DFT results

B1 hafnium monocarbide was studied in GGA-PBE, where its unit cell volume equals 100.7 Å³ and its number of atoms in the cell equals 8.

Pt3Ag2 [I4/mmm] was studied in r²SCAN, where its conventional cell volume equals 159.7 Å³, its number of atoms in the cell equals 10 and its volume per atom equals 15.97 Å³.

Within HISS, Nb3WB4 [Cm] is found to have a volume of the conventional unit cell of 174.0 Å³ and a number of formula units Z of 2.

MgThI2Br4 [C2/m] was studied in BEEF-vdW, where its conventional cell volume equals 677.4 Å³ and its number of atoms in the cell equals 16.